r2SCAN gives Sr4Al6O12Te (I-43m) (remark: signs depend on the cell's orientation) an electrons' part of the Pockels coefficient (r41) of 0.53 pm/V.

r2SCAN+rVV10 gives Cs2CaZnAs2 (No. 72) a volume of 31.6 Å³/atom.

r2SCAN+U gives BaSrFe2O6 (No. 123) an interband ε2 (3 eV) of 8.9 and an interband ε2 (5 eV) of 0.73.

r2SCAN+D3(BJ) predicts that CO2-III (at 6 GPa) has an electron effective mass of 1.17 m_e.

r2SCAN gives Y3PtAu2 (No. 123) a width of hyperbolic range of 0.00 eV and a mean interband ε2 from 800 to 2500 nm of 21.

r2SCAN gives Ca3MgIn12 (P4/mmm) an interband ε2 (0.5 eV) of 128, an interband ε2 (0.75 eV) of 74, an interband ε2 (1 eV) of 67, an interband ε2 (1.25 eV) of 47, an interband ε2 (1.5 eV) of 32 and an interband ε2 (2 eV) of 15.

r2SCAN predicts that Ag4Au7Ga (No. 2) has a volume of 18.5 Å³/atom.

r2SCAN+U gives MgCoF5 (No. 71) a largest spin moment within a sphere of 3.13 μB.

r2SCAN+rVV10 predicts that RaRe2O8 (P-3m1) has an energy above hull of 0.0 meV/atom, a cohesive energy of 5.82 eV/atom, a density of 6.03 g/cm³ and a formation energy with spin-orbit coupling of -2.128 eV/atom.

PBEsol gives Li2Be2PAs (No. 187) a static dielectric constant of 25.9.

r2SCAN predicts that Li4CuTeO6 (No. 5) has an energy above hull of 9 meV/atom, a cohesive energy of 4.17 eV/atom, a density of 4.68 g/cm³ and a formation energy with spin-orbit coupling of -1.703 eV/atom.

r2SCAN predicts that Ni3CuZn2 (No. 123) has a colour CIELAB (L*) of 81, a colour CIELAB (a*) of -1, a colour CIELAB (b*) of 12 and a colour CIELAB (C*) of 12.

r2SCAN gives CrNi2Zn (P4/mmm) a resistivity times mean free path along worst axis of 21.6 ×10⁻¹⁶ Ω m².

r2SCAN+rVV10 predicts that a sheet of ScInS3 (P21/m) (2 layers) has a cleavage energy of 0.29 J/m2.

r2SCAN gives PrCr2Si2C (No. 123) an interband ε2 (3 eV) of 15 and an interband ε2 (5 eV) of 11.

r2SCAN gives Pd13Au3 (No. 38) a magnetic moment of 0.25 μB/atom.

HSE06+SOC gives mobile electrons in alpha-Ga4GeO8 a Seebeck coefficient at 300 K (doping 1e+18 per cm³) of -336 μV/K, a Seebeck coefficient at 300 K (doping 1e+19 per cm³) of -153 μV/K and a Seebeck coefficient at 300 K (doping 1e+20 per cm³) of -42 μV/K.

r2SCAN+U predicts that SrLaMnTiO6 (Pc) has a hole mass (along b) of 0.57 m_e and a hole mass (along a) of 0.62 m_e.

r2SCAN gives MgGa (P4/mmm) a formation energy of -0.13 eV/atom. When MgGa (I41/a) is measured, the formation enthalpy is -26 kJ/mol, or -0.13474 eV/atom (referred to solid Mg and solid Ga).

PBEsol predicts that Zr4CP3 (No. 221) has a transverse speed of sound in a polycrystal of 4.177 km/s and an elastic Debye temperature of 539.1 K.

r2SCAN predicts that Gd2CF2 (No. 164) (calculated at 300 K) has a frequency below which heat is carried in 100 nm grains (50%) of 89 cm-1 and a frequency below which heat is carried in 100 nm grains (90%) of 290 cm-1.

r2SCAN+D4 gives BaHOI (P63mc) (at 1.5 GPa) a static dielectric constant of 6.7.

r2SCAN gives Nb4ZnB (P4/mcc) a plasma frequency of 3.36 eV, a rms Fermi velocity of 3.03 ×10⁵ m/s, a resistivity times mean free path of 14.7 ×10⁻¹⁶ Ω m², a lowest plasma frequency of 3.12 eV, a highest plasma frequency of 3.80 eV and a resistivity times mean free path along best axis of 11.6 ×10⁻¹⁶ Ω m².

r2SCAN gives Sr2PtSn2 (No. 12) a formation energy of -0.86 eV/atom.

r2SCAN+U gives LiSrNiF6 (No. 163) an electron mass (in the ab plane) of 41 m_e.

LDA gives Pb6S5Se (No. 164) a lowest optical phonon at the zone centre (negative if imaginary) of 30.26 cm⁻¹.

r2SCAN gives Ca2Pd3P (No. 166) a permittivity at 633 nm (ε1) of -5.6 and a permittivity at 633 nm (ε2) of 9.6.

HSE06 gives Ba11(CN2)2N6 (No. 136) a computed least direct gap of 1.59 eV and a computed band gap with spin-orbit coupling of 1.18 eV.

r2SCAN predicts that InHf2(PO4)3 (R-3c) (at 300 K) has a median speed (heat carriers) of 2.0 km/s.

r2SCAN gives LaPtIn (No. 62) a nearest neighbours (Pt–In) of 2.83 Å and a nearest neighbours (La–Pt) of 2.98 Å.

r2SCAN+SOC predicts that Cr2NiRh5 (No. 139) has an orbital moments (spins along c, Ni) of 0.066 μB, an orbital moments (spins along a, Cr) of 0.002 μB and an orbital moments (spins along a, Ni) of 0.052 μB.

r2SCAN gives RbNaCuF6 (Ima2) a states at the Fermi level of 0.66 per eV per atom.